{"formula": "SbAs", "sg": "R-3m", "xc": "r²SCAN+rVV10", "Fermi-level DOS including spin-orbit effects [per eV per atom]": 0.07}
{"formula": "HfIr2Cu", "sg": "P4/mmm", "xc": "DFT (r2SCAN)", "Fermi-level DOS including spin-orbit effects [per eV per atom]": 0.89, "cohesive energy including spin-orbit coupling [eV atom⁻¹]": 6.31}
{"formula": "Mg2Ir3PtSn4", "sg": "P-4m2", "xc": "DFT (r2SCAN)", "Fermi-level DOS including spin-orbit effects [per eV per atom]": 0.42}
{"formula": "BaAg2AuZn", "sg": "Imm2", "xc": "DFT (r2SCAN)", "Fermi-level DOS including spin-orbit effects [per eV per atom]": 0.47}
{"formula": "PdPtTe4", "sg": "P2/m", "xc": "r²SCAN+rVV10", "Fermi-level DOS including spin-orbit effects [per eV per atom]": 0.47}
{"formula": "ordered Fe3Sn0.5Si0.5", "sg": "P4/mmm", "xc": "DFT (r2SCAN)", "Fermi-level DOS including spin-orbit effects [per eV per atom]": 0.60}
{"formula": "HfPd4In3", "sg": "I4/mmm", "xc": "DFT (r2SCAN)", "Fermi-level DOS including spin-orbit effects [per eV per atom]": 0.23}
{"formula": "MnAu14Sb", "sg": "Amm2", "xc": "DFT (r2SCAN)", "Fermi-level DOS including spin-orbit effects [per eV per atom]": 0.31}
{"formula": "Y8Au3Te4Se", "sg": "R-3m", "xc": "r²SCAN+rVV10", "Fermi-level DOS including spin-orbit effects [per eV per atom]": 0.64}
{"formula": "NiPt2", "sg": "I4/mmm", "xc": "DFT (r2SCAN)", "Fermi-level DOS including spin-orbit effects [per eV per atom]": 0.80, "cohesive energy including spin-orbit coupling [eV atom⁻¹]": 5.06}
{"formula": "Ta7Ir6", "sg": "R-3m", "xc": "DFT (r2SCAN)", "Fermi-level DOS including spin-orbit effects [per eV per atom]": 0.66, "cohesive energy including spin-orbit coupling [eV atom⁻¹]": 7.59}
{"formula": "Y12Cu6Bi", "sg": "Im-3", "xc": "DFT (r2SCAN)", "Fermi-level DOS including spin-orbit effects [per eV per atom]": 0.86}